Crystal & Space group & Functional & c_v at 298 K [J/(g K)] \\
\hline
baddeleyite (zirconium dioxide) & - & r²SCAN & 0.457 \\
Ca2CoB2O6 & C2/m, monoclinic & r²SCAN+U & 0.724 \\
MgMo2O5 & Cmcm & r²SCAN+U & 0.507 \\
ScFeBa2O5 & P2_1/m, monoclinic & r²SCAN+U & 0.410 \\
FeCu2SiS4 & Pmn2_1, orthorhombic & r²SCAN & 0.515 \\
AgZn2GaSe4 & I-42m & r²SCAN & 0.304 \\
InCu2BSe4 & I-4, tetragonal & r²SCAN & 0.319 \\
K2Zn(SeO3)2 & R-3m & r²SCAN & 0.557 \\
Bi2Ni4Hf3Sb2 & I-42m, tetragonal & r²SCAN & 0.182 \\
AlAg2BSe4 & I-4, tetragonal & r²SCAN & 0.314 \\
AlAgLa2Te5 & Cmc2_1, orthorhombic & r²SCAN+rVV10 & 0.207 \\
AgAsO2 & C2, monoclinic & r²SCAN & 0.378 \\